Task: estimate the LDA result for rock-salt NiO (remark: not the ground state; doubtful: the cell isn't fully relaxed).
Answer: cell volume V 66.08 Å³ and number of atoms in the cell 8

Q: What does r²SCAN give for tetragonal Co₂Ge in P4/nmm, no. 129?
A: The cell volume V is 73.50 Å³, the number of atoms in the cell is 6 and the volume per atom is 12.25 Å³.

Task: estimate the r²SCAN+D3(BJ)-ATM result for orthorhombic Ag₃La₄Pt₂Zn₃ in Fmm2, no. 42.
Answer: cell volume V 1110 Å³, number of atoms in the cell 48 and volume per atom 23.13 Å³

Task: estimate the HSEsol result for tetragonal Cl₅K₂OW in I4mm, no. 107.
Answer: cell volume V (Z = 2) 447.5 Å³